Calculated properties

[PBE0] K4MoO8S in F222, No. 22: E_g (PBE0) = 6.26 eV
[PBE0] KIO3 in Pnma, No. 62: E_g (PBE0) = 6.31 eV; vs lab value: KIO3 (P1): optical gap 4.02 eV (single crystal, 298 K, optical absorption edge)
[PBE0] TlVTeO5 in Cc: E_g (PBE0) = 4.21 eV
[PBE0] gamma-Mg2GeO4: E_g (PBE0) = 5.96 eV; vs lab value: Mg2GeO4 (spinel, Fd-3m): optical gap 5.1 eV (film, spectroscopic ellipsometry)